{"formula": "half-Heusler MnPtSb", "case": "double counting: fixed, kelvin: 600", "xc": "r²SCAN+DMFT at 600 K with a fixed double counting, paramagnetic", "paramagnet's gap by DMFT [eV]": 0.0, "paramagnet's largest lasting local moment along one axis by DMFT [μB]": 3.98, "largest instantaneous local moment along one axis by DMFT [μB]": 4.08}
{"formula": "Ba2VP4", "sg": "I-42d", "case": "double counting: fixed, bands: pbesol, kelvin: 600", "xc": "PBEsol+DMFT at 600 K with a fixed double counting, paramagnetic", "paramagnet's gap by DMFT [eV]": 0.0, "mass enhancement by DMFT": 2.23, "electronic heat capacity coefficient γ by DMFT, per formula unit [mJ/(mol K²)]": 45.5, "paramagnet's largest lasting local moment along one axis by DMFT [μB]": 1.03, "largest instantaneous local moment along one axis by DMFT [μB]": 2.00}
{"formula": "CsFeMoO5", "sg": "P21", "case": "double counting: following, kelvin: 600", "xc": "r²SCAN+DMFT at 600 K, paramagnetic", "paramagnet's gap by DMFT [eV]": 2.5, "paramagnet's largest lasting local moment along one axis by DMFT [μB]": 4.60, "largest instantaneous local moment along one axis by DMFT [μB]": 4.64}
{"formula": "Mn2MoGe", "sg": "Fm-3m", "case": "double counting: fixed, bands: r2scan, kelvin: 600", "xc": "r²SCAN+DMFT at 600 K with a fixed double counting, paramagnetic", "paramagnet's gap by DMFT [eV]": 0.0, "mass enhancement by DMFT": 1.23, "electronic heat capacity coefficient γ by DMFT, per formula unit [mJ/(mol K²)]": 2.9, "paramagnet's largest lasting local moment along one axis by DMFT [μB]": 0.11, "largest instantaneous local moment along one axis by DMFT [μB]": 1.80}
{"formula": "TiSnSb", "sg": "Fddd", "xc": "PBEsol+DMFT at 600 K with a fixed double counting, paramagnetic", "paramagnet's gap by DMFT [eV]": 0.0, "mass enhancement by DMFT": 1.20, "electronic heat capacity coefficient γ by DMFT, per formula unit [mJ/(mol K²)]": 5.3, "largest instantaneous local moment along one axis by DMFT [μB]": 1.66, "paramagnet's largest lasting local moment along one axis by DMFT [μB]": 0.20}
{"formula": "CoNi", "sg": "R-3m", "xc": "r²SCAN+DMFT at 600 K with a fixed double counting, paramagnetic", "paramagnet's gap by DMFT [eV]": 0.0, "largest instantaneous local moment along one axis by DMFT [μB]": 1.57, "paramagnet's largest lasting local moment along one axis by DMFT [μB]": 0.69}
{"formula": "TiMn", "sg": "Pm-3m", "xc": "PBEsol+DMFT at 600 K with a fixed double counting, paramagnetic", "paramagnet's gap by DMFT [eV]": 0.0, "mass enhancement by DMFT": 1.55, "electronic heat capacity coefficient γ by DMFT, per formula unit [mJ/(mol K²)]": 10.9, "largest instantaneous local moment along one axis by DMFT [μB]": 2.06, "paramagnet's largest lasting local moment along one axis by DMFT [μB]": 0.65}
{"formula": "NbCr3C3", "sg": "R3m", "case": "double counting: fixed, bands: pbesol, kelvin: 600", "xc": "PBEsol+DMFT at 600 K with a fixed double counting, paramagnetic", "paramagnet's gap by DMFT [eV]": 0.0, "mass enhancement by DMFT": 2.05, "electronic heat capacity coefficient γ by DMFT, per formula unit [mJ/(mol K²)]": 34.1, "paramagnet's largest lasting local moment along one axis by DMFT [μB]": 1.17, "largest instantaneous local moment along one axis by DMFT [μB]": 2.22}
{"formula": "Mn3Te4", "sg": "C2/m", "case": "double counting: following, bands: pbesol, kelvin: 600", "xc": "PBEsol+DMFT at 600 K, paramagnetic", "paramagnet's gap by DMFT [eV]": 0.0, "paramagnet's largest lasting local moment along one axis by DMFT [μB]": 4.47, "largest instantaneous local moment along one axis by DMFT [μB]": 4.54}
{"formula": "MnFeB2", "sg": "Amm2", "case": "j: 0.68, double counting: fixed, bands: pbesol, kelvin: 600", "xc": "PBEsol+DMFT at 600 K with J = 0.68 eV and a fixed double counting, paramagnetic", "paramagnet's gap by DMFT [eV]": 0.0, "mass enhancement by DMFT": 2.59, "electronic heat capacity coefficient γ by DMFT, per formula unit [mJ/(mol K²)]": 54.0, "paramagnet's largest lasting local moment along one axis by DMFT [μB]": 1.28, "largest instantaneous local moment along one axis by DMFT [μB]": 2.23}
{"formula": "MnPdGe", "sg": "P-62m", "xc": "r²SCAN+DMFT at 600 K with a fixed double counting, paramagnetic", "paramagnet's gap by DMFT [eV]": 0.0, "largest instantaneous local moment along one axis by DMFT [μB]": 3.63, "paramagnet's largest lasting local moment along one axis by DMFT [μB]": 3.47}
{"formula": "FePdSi", "sg": "Pnma", "case": "double counting: fixed, bands: pbesol, kelvin: 600", "xc": "PBEsol+DMFT at 600 K with a fixed double counting, paramagnetic", "paramagnet's gap by DMFT [eV]": 0.0, "mass enhancement by DMFT": 3.33, "electronic heat capacity coefficient γ by DMFT, per formula unit [mJ/(mol K²)]": 36.3, "paramagnet's largest lasting local moment along one axis by DMFT [μB]": 1.31, "largest instantaneous local moment along one axis by DMFT [μB]": 2.05}
{"formula": "Cr6Co3NiSi2C2", "sg": "Ima2", "xc": "r²SCAN+DMFT at 600 K with a fixed double counting, paramagnetic", "paramagnet's gap by DMFT [eV]": 0.0, "largest instantaneous local moment along one axis by DMFT [μB]": 2.09, "paramagnet's largest lasting local moment along one axis by DMFT [μB]": 0.66}
{"formula": "HfVMnC", "sg": "I4mm", "case": "double counting: fixed, bands: pbesol, kelvin: 600", "xc": "PBEsol+DMFT at 600 K with a fixed double counting, paramagnetic", "paramagnet's gap by DMFT [eV]": 0.0, "mass enhancement by DMFT": 1.30, "electronic heat capacity coefficient γ by DMFT, per formula unit [mJ/(mol K²)]": 3.1, "paramagnet's largest lasting local moment along one axis by DMFT [μB]": 0.18, "largest instantaneous local moment along one axis by DMFT [μB]": 1.99}
{"formula": "SrRu4O12", "sg": "Im-3", "case": "double counting: following, bands: pbesol, kelvin: 600", "xc": "PBEsol+DMFT at 600 K, paramagnetic", "paramagnet's gap by DMFT [eV]": 0.0, "mass enhancement by DMFT": 1.48, "electronic heat capacity coefficient γ by DMFT, per formula unit [mJ/(mol K²)]": 62.2, "paramagnet's largest lasting local moment along one axis by DMFT [μB]": 0.65, "largest instantaneous local moment along one axis by DMFT [μB]": 1.80}
{"formula": "ZrCo5", "sg": "F-43m", "case": "double counting: fixed, bands: pbesol, kelvin: 600", "xc": "PBEsol+DMFT at 600 K with a fixed double counting, paramagnetic", "paramagnet's gap by DMFT [eV]": 0.0, "paramagnet's largest lasting local moment along one axis by DMFT [μB]": 1.39, "largest instantaneous local moment along one axis by DMFT [μB]": 1.78}